Simulation summary

According to r²SCAN, Cu2CdSnSTe3 (Cm, No. 8) has a unit cell volume (16 atoms) of 444.2 Å³.
At the GFN1-xTB (tight binding) level, Ge13C (I-4m2, No. 119) shows a unit cell volume of 629.8 Å³, a number of formula units Z of 2 and a volume per atom of 22.49 Å³.